Calculated properties

When NdVO4 [I41/amd] is calculated with r²SCAN+D4 (remark: the highest polar mode's), the TO phonon wavenumber at the Brillouin zone centre is 817 cm⁻¹.

We ran BLYP on Co3O4 [Fd-3m] (remark: the highest polar mode's) and found that its TO phonon wavenumber at the Brillouin zone centre is 567 cm⁻¹.